Crystal; Symmetry; Method; Remark; Result
Cs2TeO4; I4/mmm; SCAN+rVV10; -; unit cell volume (14 atoms) 249.1 Å³
Ni2In9; P6/mmm; r2SCAN+rVV10; -; unit cell volume (Z = 1) 272.8 Å³
CaNiSn2Ge; I4mm; HISS; -; unit cell volume (10 atoms) 214.1 Å³
NiCrO4; Cmcm; HSE06; -; unit cell volume (24 atoms) 280.8 Å³
Mg2GeO4; I-42d; LDA; -; unit cell volume (Z = 4) 303.4 Å³
CoCrN2; P63mc; PET-OMat-S (machine-learned potential); -; unit cell volume (Z = 2) 68.64 Å³
Y9C; P21/m; r2SCAN; -; "unit cell volume 612.6 Å³; number of formula units Z 2"
alpha-Pt2Si; -; PET-OMAD-S (machine-learned potential); doubtful; unit cell volume (6 atoms) 91.40 Å³
Cu3Au-type Pt3In; -; LDA; -; unit cell volume (4 atoms) 62.72 Å³
Pb5Si3; P-43m; r2SCAN; -; "unit cell volume 261.6 Å³; number of formula units Z 1"
1T-PdTe2; -; RPBE; -; "unit cell volume (3 atoms) 77.95 Å³; volume per atom 25.98 Å³"
CdSn2ZnTe4; C2/m; PBEsol; -; "unit cell volume 442.7 Å³; number of formula units Z 2; volume per atom 27.67 Å³"
Cs2AgAuF6; I4/mmm; PBEsol; -; unit cell volume (20 atoms) 374.6 Å³
beta-WCl6; -; r2SCAN+rVV10; -; unit cell volume (Z = 3) 528.6 Å³
γ-PbGe4O9; -; r2SCAN; -; unit cell volume (28 atoms) 356.9 Å³
NbMoS4; C2/m; LDA; -; "unit cell volume 421.0 Å³; number of atoms in the cell 24"
tetragonal NaTaO3; -; PBE; -; "unit cell volume 122.7 Å³; number of formula units Z 2"
MgZn2PAs; P3m1; PBEsol; -; "unit cell volume (5 atoms) 89.29 Å³; volume per atom 17.86 Å³"
W4SO7; R3; PET-OMat-S (machine-learned potential); -; "unit cell volume (hexagonal axes) 438.5 Å³; number of atoms in the cell 36"
PbSe; P63mc; LDA; -; "unit cell volume (8 atoms) 234.2 Å³; volume per atom 29.27 Å³"
alpha-Li3Sb; -; PBEsol+D3(BJ); -; unit cell volume (8 atoms) 144.4 Å³
RhPtAl2; Cmmm; N12; -; unit cell volume (Z = 2) 109.7 Å³
Mg5RhCu; P4/mmm; r2SCAN+SOC; -; "unit cell volume 132.2 Å³; number of formula units Z 1"
Tl3NpF8; Pm-3m; r2SCAN; -; "unit cell volume 226.4 Å³; number of atoms in the cell 12"